Ta$_{2}$Mn$_{2}$FeAl (Cmcm, orthorhombic) | PET-OMat-S (machine-learned potential) | volume of the unit cell 327.2 Å³ | number of atoms in the cell 24
Na$_{2}$MgCd (P6$_{3}$/mmc, hexagonal) | PET-MAD-S 1.6 (machine-learned potential) | volume of the unit cell 221.9 Å³ | number of atoms in the cell 8
ScAl$_{3}$N$_{4}$ (Pm-3m, cubic) | PET-OMAD-S+D3(BJ) (machine-learned potential) | volume of the unit cell 71.81 Å³ | number of atoms in the cell 8
Pd$_{5}$AuIn$_{2}$ (I4/mmm, tetragonal) | r2SCAN | volume of the unit cell 262.3 Å³ | number of formula units Z 2
Ba$_{2}$CrNbSO$_{5}$ (I4mm, tetragonal) | HSE06 (remark: not the ground state) | volume of the unit cell 293.9 Å³ | number of formula units Z 2
TiSnO4 (I41md) | r2SCAN | volume of the unit cell 270.5 Å³ | number of atoms in the cell 24
Ca$_{3}$LaFe$_{4}$C$_{4}$ (I4mm, tetragonal) | PET-OMat-S (machine-learned potential) | volume of the unit cell 398.1 Å³ | number of atoms in the cell 24
TlUCl$_{6}$ (C2/m, monoclinic) | r2SCAN+U | volume of the unit cell (16 atoms) 507.7 Å³ | volume per atom 31.73 Å³
TlCaIBr$_{2}$ (Pnma, orthorhombic) | r2SCAN+rVV10 | volume of the unit cell (Z = 4) 696.6 Å³
RbSn (P4$_{2}$/nmc, tetragonal) | r2SCAN | volume of the unit cell 710.2 Å³ | number of atoms in the cell 16 | volume per atom 44.39 Å³
HfNi$_{4}$Zn$_{2}$Ge (P4/mmm, tetragonal) | MACE-MPA-0 (machine-learned potential) (remark: doubtful: it relaxed to a cell whose proportions differ from the given one's by over 8%) | volume of the unit cell (8 atoms) 105.0 Å³
HfRhNiZn (I-4m2, tetragonal) | LDA | volume of the unit cell 110.5 Å³ | number of formula units Z 2
CsLi$_{2}$TeBr (I4mm, tetragonal) | PBEsol | volume of the unit cell (10 atoms) 298.3 Å³
V$_{5}$W$_{4}$Cr (P4/mmm, tetragonal) | r2SCAN | volume of the unit cell (10 atoms) 140.0 Å³
AlTaO4 (Pbcn) | r2SCAN+rVV10 | volume of the unit cell (Z = 4) 238.8 Å³
MnFe3PtPd (Pmm2) | LDA (remark: doubtful) | volume of the unit cell 71.66 Å³ | number of atoms in the cell 6